{"compound": "MgGa2GeN4", "space_group": "Pmn21", "method": "r2SCAN, harmonic, at constant volume", "CV(298 K) from r2SCAN harmonic phonons [J/(mol K)]": 137.6}
{"compound": "rocksalt NaH", "method": "r2SCAN+rVV10, harmonic, at constant volume", "CV(298 K) from r2SCAN harmonic phonons [J/(mol K)]": 33.2, "measured": "heat capacity = 36 J/(mol K) (298 K)"}
{"compound": "RuIn2", "space_group": "Fddd", "method": "r2SCAN, harmonic, at constant volume", "CV(298 K) from r2SCAN harmonic phonons [J/(mol K)]": 72.0}
{"compound": "Ti7AgAl24", "space_group": "P4/mmm", "method": "r2SCAN, harmonic, at constant volume", "CV(298 K) from r2SCAN harmonic phonons [J/(mol K)]": 698}